DFT results

At the r2SCAN+rVV10 level, PdNa$_2$I$_4$ (P4/m, #83) shows a unit cell volume (Z = 1) of 251.9 Å³ and a volume per atom of 35.99 Å³.
At the HSE06+D3 level, Ti$_3$ZrF$_8$ (R3m, #160) shows a unit cell volume (hexagonal axes) of 436.9 Å³ and a number of formula units Z of 3.